First-principles data

r2SCAN predicts that BaP2O6 in P-31m has a volume of the conventional unit cell of 106.0 Å³ and a number of atoms in the cell of 9.
r2SCAN gives SrNa8 in I4/mmm a unit cell volume (18 atoms) of 725.4 Å³.
PBEsol predicts that Ta2VCo2Ru in C2/m has a cell volume (12 atoms) of 161.7 Å³.
SevenNet-l3i5 (machine-learned potential) predicts that HfLi2O3 in C2/m has a volume of the unit cell of 248.9 Å³ and a number of atoms in the cell of 24.
PBE predicts that GaBiTeO6 in P-31c has a unit cell volume of 239.8 Å³ and a number of atoms in the cell of 18.
TM gives Ba2BO3Cl in P-3m1 a cell volume of 276.0 Å³, a number of formula units Z of 2 and a volume per atom of 19.72 Å³.
HSE06 predicts that CaBa2Cl6 in P-62m has a conventional cell volume (9 atoms) of 242.0 Å³.
PET-OMat-S (machine-learned potential) gives Al2CuPt4La in C2/m a unit-cell volume of 282.3 Å³ and a number of atoms in the cell of 16.
rev-vdW-DF2 gives SnCl3 in P-31m a unit cell volume of 217.9 Å³ and a number of atoms in the cell of 8.
r2SCAN+rVV10 gives Sc7Ag3O12 in P-31m a unit-cell volume of 289.5 Å³ and a number of formula units Z of 1.
PET-MAD-S 1.6 (machine-learned potential) gives TiSi2 in I4/mmm a unit cell volume of 84.47 Å³ and a number of atoms in the cell of 6.
r2SCAN+D4 gives Hg3O2I in C2/m a cell volume of 558.2 Å³, a number of atoms in the cell of 24 and a volume per atom of 23.26 Å³.
HSE06 gives IrKCs2F6 in Fm-3m a unit cell volume (40 atoms) of 773.0 Å³.
PBE gives Cs3K2NaTe3 in Amm2 a cell volume V (18 atoms) of 812.7 Å³ and a volume per atom of 45.15 Å³.
r2SCAN+rVV10 predicts that ordered In0.25Al0.75Sb in P-4m2 has a unit cell volume (16 atoms) of 487.7 Å³.
PET-MAD-S 1.6 (machine-learned potential) predicts that KSeO4 in P-1 has a unit-cell volume of 203.8 Å³, a number of atoms in the cell of 12 and a volume per atom of 16.98 Å³.
r2SCAN+rVV10 predicts that Bi2AlSbTe6 in Pm has a volume of the unit cell (Z = 1) of 325.7 Å³.
r2SCAN gives TiGa2Ge in I4/mmm a unit cell volume of 124.5 Å³, a number of atoms in the cell of 8 and a volume per atom of 15.56 Å³.
PET-OMat-S (machine-learned potential) gives BiInS2 in P-6m2 a unit cell volume of 120.9 Å³ and a number of atoms in the cell of 4.
PBEsol gives orthorhombic NiGe in Pnma a unit cell volume (Z = 4) of 104.7 Å³.
r2SCAN+D4 predicts that GaTeBr3Cl4 in P213 has a unit cell volume of 1234 Å³, a number of formula units Z of 4 and a volume per atom of 34.27 Å³.
r2SCAN+rVV10 predicts that TiKCsS3 in C2/c has a unit cell volume (Z = 4) of 687.4 Å³.
r2SCAN predicts that Ge3Si3N8 in P-6 has a cell volume of 158.4 Å³ and a number of formula units Z of 1.
LDA gives Ti2SSe3 in P3m1 a conventional cell volume of 117.9 Å³ and a number of formula units Z of 1.